HSE06 gives AlIn3GaN5 (space group Imm2) a conventional cell volume of 269.4 Å³, a number of formula units Z of 2 and a volume per atom of 13.47 Å³.
r2SCAN predicts that GaInSb2 (space group C222) has a unit-cell volume (8 atoms) of 204.4 Å³ and a volume per atom of 25.55 Å³.
PBE gives SiGe (space group P1) a cell volume of 158.9 Å³ and a number of formula units Z of 4.
r²SCAN+rVV10 gives chalcopyrite silver gallium selenide a unit-cell volume (16 atoms) of 391.7 Å³.
r2SCAN predicts that BeIr (space group Pm-3m) has a unit cell volume of 21.58 Å³ and a number of atoms in the cell of 2.
r2SCAN gives cubic Laves phase Mg2Nd a unit cell volume (Z = 8) of 654.0 Å³.
r2SCAN gives VTiCrSe4 (space group Cm) a volume of the conventional unit cell (Z = 2) of 279.0 Å³.
r2SCAN predicts that TiCo2Al (space group P4/mmm) has a cell volume (Z = 1) of 49.44 Å³.